{"compound": "C15 HfZn2", "space_group": "Fd-3m, No. 227", "method": "LAK", "μ_spin(Hf) [Bohr magnetons]": 0.65}